Computed values

1. monoclinic TiV2O7 in C2, #5: r2SCAN meta-GGA cell volume V 743.2 Å³, number of formula units Z 4
2. trigonal Sr2CoZnO2Se2 in P3m1, #156: DFT (PBEsol) (remark: not the ground state) conventional cell volume 157.0 Å³, number of formula units Z 1, volume per atom 19.62 Å³